DFT results

compound	symmetry	theory	result
C8N4H24BrCl	P21	GGA-PBEsol	volume of the unit cell (76 atoms) 669.4 Å³
Ta-Mo compound Ta2Mo	P4/mmm	r²SCAN	conventional cell volume 102.6 Å³; number of formula units Z 2; volume per atom 17.10 Å³